Computed values

| crystal | symmetry | functional | result |
|---|---|---|---|
| Al2GeO5 | Cmcm | r2SCAN | gap slope with pressure 43.7 meV/GPa; computed gap slope with log volume -9.47 eV; computed least direct gap slope with log volume -9.47 eV; hydrostatic bulk modulus 217 GPa |
| C2H6CsF2Ga | C2/c | r2SCAN+rVV10 | gap slope with pressure 241 meV/GPa; computed gap slope with log volume -2.50 eV; computed least direct gap slope with log volume -2.50 eV; hydrostatic bulk modulus 10.4 GPa |
| Ba3Cu3Sc4O12 | I4/mcm | r2SCAN | gap slope with pressure 6.8 meV/GPa; computed gap slope with log volume -0.90 eV; computed least direct gap slope with log volume -1.27 eV; log moment slope with log volume 0.03; hydrostatic bulk modulus 134 GPa |
| K4Cu4OCl10 | C2/c | r2SCAN | gap slope with pressure -11.9 meV/GPa; computed gap slope with log volume 0.20 eV; computed least direct gap slope with log volume 0.20 eV; log moment slope with log volume 0.09; hydrostatic bulk modulus 16.5 GPa |